DFT results

Sr$_{2}$Sn$_{2}$Bi (Cmmm) by r2SCAN meta-GGA → volume per atom 33.8 Å³/atom
La2O2(SO4) (C2/c), C on O's site, site 8f at 0.09 0.37 0.79 by r2SCAN with HSE06 band edges (remark: further charges may be stable) → no-phonon line energy for hole trapping by the defect in charge state -2 3.58 eV, d$_{FC}$ (hole capture, initial charge state -2) 1.09 eV, mean energy of the phonons coupled to hole capture by a centre of charge -2 79 meV, lower bound on the Huang–Rhys factor S for hole capture in charge state -2 13.9, classical activation energy for non-radiative capture of a hole by the defect with charge -2 1.41 eV, photoluminescence peak energy for radiative recombination of a valence-band hole with the defect in charge state -2 2.48 eV
lanthanum diphosphide (LaP$_{2}$) (Cc) by r2SCAN meta-GGA → effective electron mass at 14° to the a direction 0.49 mₑ, electron effective mass at 14° from the normal to the ab plane 0.59 mₑ, effective electron mass in the b direction 1.1 mₑ
Bi$_{3}$GaTe$_{6}$ (P3m1) by r2SCAN+rVV10 → crystal density 7.06 g/cm³, formation energy ΔE$_{cp}$ relative to the most competing phases 30 meV atom⁻¹, E$_{coh}$ 2.84 eV atom⁻¹